[HSE06 hybrid DFT] PaSbO5 (C2/c): formation energy = -2.60 eV per atom
[r2SCAN meta-GGA] Ti-Au-Al compound Ti2AuAl2 (P4/mbm): field gradient Vzz (Ti) = -4.30 ×10²¹ V/m², field gradient's asymmetry (Ti) = 0.12, quadrupole coupling size (Ti) = 25.7 MHz, highest NQR line (Ti) = 5.50 MHz, field gradient Vzz (Al) = -1.20 ×10²¹ V/m², field gradient's asymmetry (Al) = 0.27
[r²SCAN+rVV10] GaAlAsP (R3m): formation energy = -0.55 eV per atom
[r2SCAN meta-GGA] ordered Sr0.75Ca0.25Pd2 (R3m): bulk modulus = 94 GPa